Computed values

SnVS4 [P-3m1] | PBEsol+DMFT | Sommerfeld coefficient 39.198 mJ/(mol K²)